Task: estimate the hybrid DFT (HSE06) result for the (010) surface of RbLiF2 in C2/c (ending in 2 Rb over F, from the bulk band edges).
Answer: surface electron affinity -1.1 eV